{"formula": "LuLaO₂(112̄0)", "sg": "R3̄m", "case": "8.4 Å thick layer", "xc": "SevenNet-l3i5 (machine-learned potential)", "surface energy [J/m²]": 0.97}